Simulation summary

- γ-PdCl<sub>2</sub> in P2<sub>1</sub>/c: r2SCAN and r2SCAN+rVV10 static dielectric constant 6.3
- orthorhombic Zn<sub>2</sub>VN<sub>3</sub> in Cmc2<sub>1</sub>: r2SCAN+rVV10 highest AO figure of merit for longitudinal acoustic waves 1.85 10⁻¹⁵ s³/kg, maximum n⁷p²/(ρv) for Brillouin scattering 264.9 10⁻⁹ m² s/kg, pressure coefficient of the mean refractive index 0.79 10⁻³ per GPa, stress-optical constant C<sub>max</sub> 11.3 per TPa
- Sr3Al2As4 in C2/c, Cr on Al's site: r2SCAN+rVV10 with HSE06 band edges (remark: further charges may be stable) E(+/0) - E<sub>VBM</sub> 0.30 eV, E<sub>CBM</sub> - E(+/0) 1.47 eV, E(0/−) - E<sub>VBM</sub> 0.70 eV, E<sub>CBM</sub> - E(0/−) 1.08 eV, E(−/2−) - E<sub>VBM</sub> 1.23 eV, E<sub>CBM</sub> - E(−/2−) 0.55 eV
- rhombohedral Sr<sub>6</sub>CaHf(BO<sub>3</sub>)<sub>6</sub> in R-3, Li replacing Ca, in the growth environment that most promotes this defect: r2SCAN with HSE06 band edges (remark: further charges may be stable) defect formation energy E^f for a mid-gap Fermi level 0.23 eV
- Mg2Ru5GaB2 in Pmc21: r²SCAN logarithmic derivative of the magnetic moment with respect to volume 6.58, incompressibility K 196 GPa
- Ti3NbV2(PO4)6 in R3: r2SCAN+U shifted to the HSE06 gap n(E ⊥ c) at 589 nm 1.62, index of refraction along c at a wavelength of 589 nm 1.77
- cubic Bi<sub>3</sub>Pt<sub>3</sub>O<sub>11</sub> in Pn-3: r²SCAN shear modulus 64.2 GPa, Young's modulus 170 GPa, Poisson's ratio (μ) 0.32, crystallographic density D<sub>x</sub> 11.1 g/cc, incompressibility K 161 GPa, elastic anisotropy index Aᵁ 0.13
- rhombohedral La<sub>5</sub>Y<sub>3</sub>P<sub>8</sub> in R-3m: r2SCAN+rVV10 lightness in the CIE L*a*b* color space 64, colour parameter a* 3, b* (CIELAB color) 0.00, C*<sub>ab</sub> 3
- orthorhombic AgPSe in Pnma: r²SCAN heat of formation -0.08 eV per atom
- rhombohedral Rb<sub>2</sub>Nb<sub>6</sub>VCl<sub>18</sub> in R-3, (01-12)-oriented surface, Rb-terminated, with Cl beneath, from the bulk band edges: r2SCAN+U surface EA 3.29 eV
- trigonal CsKPuCl<sub>6</sub> in P-31c: r2SCAN+rVV10 shifted to the HSE06 gap n(E ⊥ c) at 589 nm 1.66, index of refraction along c at a wavelength of 589 nm 1.63
- w-BN, Li in an interstitial position: r2SCAN with HSE06 band edges E(+/0) - E<sub>VBM</sub> 6.41 eV, E<sub>CBM</sub> - E(+/0) 0.12 eV
- tetragonal Cu<sub>2</sub>MgSnTe<sub>4</sub> in I-42m, H in an interstitial position, in the growth environment that most promotes this defect: r2SCAN+rVV10 with HSE06 band edges formation energy in the +1 charge state with the Fermi level at the valence band maximum 1.28 eV, formation energy in the -1 charge state with the Fermi level at the valence band maximum 2.40 eV
- hexagonal Pd<sub>2</sub>Si: r²SCAN calculated band gap 0.00 eV [experiment: band gap 0 eV (a metal, no gap)]
- GdPu2H8 in Immm: r²SCAN V<sub>zz</sub> at the Gd nucleus 8.36 ×10²¹ V/m², Gd-site field-gradient asymmetry parameter 0.26, modulus of the gadolinium nuclear quadrupole coupling e²Qq/h 257 MHz, frequency of the uppermost Gd NQR line 130 MHz
- Pm-3m TbMg(110)/Im-3m Li(110): r2SCAN+rVV10 ideal work of separation 1.37 J/m^2, shortest interatomic distance across the interface 2.81 Å, contact potential difference Φ(TbMg) − Φ(Li) 0.43 eV
- chalcopyrite AgGaS<sub>2</sub> in I-42d: r2SCAN with HSE06 band edges p-type doping limit above the VBM -0.17 eV, n-type Fermi-level limit below the conduction band edge 0.61 eV
- orthorhombic TmPtGe<sub>2</sub> in Immm: r²SCAN DOS at the Fermi level (SOC included) 0.26 per eV per atom
- HgCd2Se2S in Cmc21, N on S's site: r2SCAN+rVV10 with HSE06 band edges E(0/−) - E<sub>VBM</sub> 0.08 eV, E<sub>CBM</sub> - E(0/−) 1.12 eV
- Au3ZnGa2 in P4/mmm, on the lattice of Ir3ZnGa2: PBEsol DOS near E<sub>F</sub> (about ±0.2 eV) 0.207 states/eV per atom, Drude plasma energy ħω_p averaged over directions 7.842 eV, intraband plasma energy for polarisation parallel to the basal plane 7.936 eV, c-axis unscreened plasma energy 7.651 eV, (ρλ)_avg over directions 10.60 10⁻¹⁶ Ω m², resistivity–mean free path product in the basal plane 10.24 10⁻¹⁶ Ω m²
- orthorhombic Sr<sub>4</sub>Cu<sub>3</sub>Ga in Pmm2: r²SCAN bare Drude plasma energy 3.44 eV, lowest principal unscreened plasma frequency 1.96 eV, lowest plasmon energy 9.84 eV, −Re(ε)/Im(ε) at a wavelength of 633 nm 0.62, solar absorptance at zero transmittance 38 %, daylight transmission at 10 nm thickness 45 %
- CuAlSeS in Cc: r²SCAN minimum Al–S interatomic distance 2.27 Å, minimum Cu–S interatomic distance 2.29 Å, minimum Al–Se interatomic distance 2.39 Å
- MgSn(BO3)2 in R-3, N on O's site, in the growth that favours it most: r2SCAN with HSE06 band edges defect formation energy E^f for a mid-gap Fermi level 2.84 eV
- tetragonal LaPtP in I4<sub>1</sub>md: r²SCAN La 5d orbital occupancy per atom 2.0, centroid of the occupied La 5d PDOS (E<sub>F</sub> = 0) -3.12 eV, La 4f orbital occupancy per atom 0.2, centroid of the occupied La 4f PDOS (E<sub>F</sub> = 0) -2.28 eV, Pt 5d orbital occupancy per atom 8.9, centroid of the occupied Pt 5d PDOS (E<sub>F</sub> = 0) -3.90 eV
- orthorhombic Zn<sub>5</sub>Al<sub>7</sub> in Pmm2: r²SCAN σ<sub>abs</sub>/V for a small spherical nanoparticle in water at λ = 400–700 nm 4.2 μm²/μm³, σ<sub>abs</sub>/V for a small spherical nanoparticle in water at λ = 700–1350 nm 1.1 μm²/μm³
- tetragonal Be<sub>2</sub>GeSiP<sub>4</sub> in I-4, P-site vacancy: r2SCAN with HSE06 band edges zero-phonon line (ZPL) for hole capture at q = 0 0.84 eV, lattice reorganization energy λ (h⁺ capture, initial q = 0) 0.16 eV, mean phonon energy E<sub>ph</sub> for capture of a hole by the 0 charge state 39 meV, Huang–Rhys factor S (lower bound, hole capture, q = 0) 4.0, classical barrier height E<sub>b</sub> for nonradiative h⁺ capture at q = 0 0.76 eV, peak photon energy emitted if hole capture by the 0 charge state is radiative 0.69 eV
- hexagonal Nb<sub>4</sub>GaSnC<sub>2</sub> in P-6m2: r²SCAN T<sub>c</sub> using a Morel–Anderson pseudopotential μ* of 0.10 5.4 K, T<sub>c</sub> using a Morel–Anderson pseudopotential μ* of 0.16 2.3 K
- SnSe3 in P21/m: r2SCAN + SOC (remark: The undoped crystal's own electrons and holes change the coefficient by 10 μV/K or more up to 10²⁰ per cm³ at 300 K, up to 10²⁰ at 600 K and up to 10²¹ at 900 K, and the second set's often at heavier doping and lower temperature too. Those values hang on the overlap, and on giving electrons and holes the same relaxation time. r2SCAN can close a real gap. HSE06 gives these bands no gap) undoped Seebeck coefficient α at 300 K (scattering rate ∝ DOS) 41 μV K⁻¹, undoped Seebeck coefficient α at 600 K (scattering rate ∝ DOS) 62 μV K⁻¹, undoped Seebeck coefficient α at 900 K (scattering rate ∝ DOS) 66 μV K⁻¹
- cubic NiCuBi in Fm-3m, (111)-oriented surface: r²SCAN H<sub>2</sub> adsorption energy ΔE<sub>ads</sub> in the molecular state from r2SCAN -0.39 eV
- Hg4 S1 Se1 Te2 in P-42m, no. 111: PET-MAD-S 1.6 (machine-learned potential) (remark: without LO-TO splitting) maximum zone-center phonon frequency (no LO-TO splitting) 220 cm-1
- tetragonal TaNb<sub>4</sub> in I4/m: r²SCAN calculated band gap with SOC 0.00 eV
- rhombohedral CaBiO<sub>3</sub> in R3: r²SCAN average frequency weighted by the Ca partial VDOS 224 cm-1, average frequency weighted by the Bi partial VDOS 127 cm-1, average frequency weighted by the O partial VDOS 369 cm-1